Cr5RbSe8 (#12) was studied in r2SCAN shifted to the HSE06 gap, where its refractive index at 589 nm (at 16° from c) equals 2.98, its refractive index at 589 nm (along b) equals 3.34 and its refractive index at 589 nm (at 31° from a) equals 3.61.

Within hybrid DFT (HSE06), potassium on the barium site in BaBi2O6 (#162) is found to have a transition level above valence band (+1/-1) of 0.94 eV and a transition level below conduction band (+1/-1) of 1.88 eV.

F-43m GaP(110) on I-42d ZnSnP2(110) was studied in hybrid DFT (HSE06) (remark: not checked against measurements), where its valence offset (film less substrate) equals -0.20 eV and its conduction offset (film less substrate) equals 0.30 eV.

Co2O4Sr (#11) (temperature: 600 K) was studied in r2SCAN+U, where its frequency below which heat is carried (50%) equals 105 cm-1 and its frequency below which heat is carried (90%) equals 318 cm-1.

F2O9Pb2Ti4 (#12) (+2% biaxial strain in (010), no Poisson relaxation) was studied in PET-OMat-S (machine-learned potential), where its energy relative to the unstrained cell equals 6.723 meV/atom and its mean in-plane stress, positive in tension equals 3.990 GPa.

CaInLiY (#216) was studied in DFT (PBEsol), where its volume equals 26.1 Å³/atom.

Within r2SCAN+rVV10 with HSE06 band edges, P-4m2 Ga2AsP(100) [zincblende (110)] on Pnma Sb2S3(100) is found to have a valence offset (film less substrate) of 1.18 eV and a conduction offset (film less substrate) of 1.15 eV.

Ag2SnTeSe2 (Cmc21) was studied in r2SCAN+rVV10, where its distance to the next valence band equals 0.00 eV.